We ran DFT (PBEsol) on Sc3Fe2Mn6Ni (R-3m) and found that its volume of the unit cell (hexagonal axes, Z = 3) is 463.1 Å³ and its volume per atom is 12.86 Å³.
When L12 Pt3Zn (Pm-3m, cubic) is calculated with DFT (PBE), the volume of the unit cell is 60.91 Å³ and the number of atoms in the cell is 4.
We ran DFT (r2SCAN) on FeCo3Ru4Ni6 (Pm) and found that its volume of the unit cell is 165.2 Å³ and its number of formula units Z is 1.
When Y2Sn (P4/nmm, tetragonal) is calculated with DFT (LDA), the volume of the unit cell is 162.7 Å³ and the number of atoms in the cell is 6.
When Lu4Al3N7 (R3m, rhombohedral) is calculated with HISS, the volume of the unit cell (hexagonal axes, Z = 3) is 466.1 Å³.
We ran hybrid DFT (HSE06) on KYS2 (R-3m) and found that its volume of the unit cell (hexagonal axes) is 310.4 Å³ and its number of atoms in the cell is 12.
We ran r²SCAN+U on K16CoMo7O32 (Pm, monoclinic) and found that its volume of the unit cell (56 atoms) is 1003 Å³ and its volume per atom is 17.91 Å³.
We ran DFT (r2SCAN) on Pt4Cu3Ge (I4/mmm, tetragonal) and found that its volume of the unit cell (Z = 2) is 219.7 Å³ and its volume per atom is 13.73 Å³.